Simulation summary

Compound & Space group & Case & Method & Remark & Result \\
\hline
GaPtMgCa & C2/m, No. 12 & - & r2SCAN & - & field gradient Vzz (Ca) 3.09 ×10²¹ V/m²; field gradient's asymmetry (Ca) 0.92; quadrupole coupling size (Ca) 3.04 MHz; highest NQR line (Ca) 0.593 MHz; field gradient Vzz (Mg) 1.85 ×10²¹ V/m²; field gradient's asymmetry (Mg) 0.70 \\
Ga$_{4}$IrNiSc$_{2}$ & Amm2, No. 38 & - & r2SCAN & - & nearest neighbours (Ni–Ga) 2.44 Å; nearest neighbours (Ir–Ga) 2.53 Å; nearest neighbours (Sc–Ni) 2.70 Å; nearest neighbours (Sc–Ir) 2.75 Å \\
Be$_{2}$Rb$_{2}$Si$_{2}$O$_{7}$ & Pnn2, No. 34 & - & r2SCAN & - & nearest neighbours (Be–O) 1.53 Å; nearest neighbours (Si–O) 1.61 Å; nearest neighbours (Rb–O) 2.86 Å \\
P4/mmm Ba2Nb5O9(001) on R-3m RbTmS2(0001) & - & - & r2SCAN+rVV10 & this method failed a lab check: work of separation & work of separation 0.39 J/m² \\
Ga$_{5}$FeSc$_{3}$ & Amm2, No. 38 & - & r2SCAN & - & mean Bader charge (Sc) 1.48 e; mean Bader charge (Fe) -0.32 e; mean Bader charge (Ga) -0.83 e \\
Mg$_{9}$Ge$_{5}$ & R$\bar{3}$, No. 148 & - & r2SCAN & - & shear modulus 42.5 GPa; Young's modulus 102 GPa; Poisson ratio 0.20; density 3.45 g/cm³; hydrostatic bulk modulus 57.0 GPa; universal anisotropy index 0.35 \\
Cu$_{5}$NiRh & Cm, No. 8 & - & PBEsol & - & volume 11.6 Å³/atom \\
PbCdCs$_{2}$ & Cmcm, No. 63 & K incorporated on the Cs sublattice (K$_{\mathrm{Cs}}$), dopant: K, 25% & HSE06 & - & lattice constant a 12.02 Å; lattice constant b 8.948 Å; lattice constant c 6.994 Å; mean distance from the doped site to its 15 nearest neighbours 4.349 Å; change in volume per atom -4.472 % \\
AuNi$_{2}$Y$_{6}$ & Immm, No. 71 & - & r2SCAN & - & volume 24.5 Å³/atom \\
ScRu2 & P63/mmc & - & r2SCAN & - & states at the Fermi level per eV per atom of its element (Sc 3d) 0.43; states at the Fermi level per eV per atom of its element (Ru 4d) 1.18 \\
La$_{6}$SbAs$_{2}$P$_{3}$ & C2/m, No. 12 & - & r2SCAN+rVV10 & - & electrons per atom (filled shells, La 5d) 1.9; electrons per atom (filled shells, La 4f) 0.2; band centre from the Fermi level (filled shells, La 4f) -1.20 eV; electrons per atom (filled shells, Sb 5s) 1.5; band centre from the Fermi level (filled shells, Sb 5s) -8.20 eV; electrons per atom (filled shells, Sb 5p) 3.8 \\
CsAu2AsSe4 & I222 & - & HSE06 & - & calculated band gap 1.52 eV \\